DFT results

* TbNi2Si2 [I4/mmm]: r²SCAN width of hyperbolic range 0.00 eV, mean interband ε2 from 800 to 2500 nm 27
* ScNi₂Sb(110) [Fm-3m], 6.5 Å thin film: GGA-PBEsol work function 4.0 eV
* β-Ga2O3 [C2/m], Li on Ga's site next to Li on Ga's site: r²SCAN (remark: the host may rearrange around Li_Ga–Li_Ga(+2)) binding energy (positive if they attract) (Li_Ga(+1) + Li_Ga(+1) → Li_Ga–Li_Ga(+2)) 0.96 eV
* A-type Sm₂O₃, at a temperature of 300 K: r²SCAN lattice thermal conductivity (a) 5.7 W/(m K), lattice thermal conductivity (b) 5.7 W/(m K), lattice thermal conductivity (c) 5.5 W/(m K) [experimental value: Sm2O3 (cubic, Mn2O3 type, Ia-3): thermal conductivity 2.07 W/(m K); Sm2O3 (phase not stated): thermal conductivity 2.07 W/(m K)]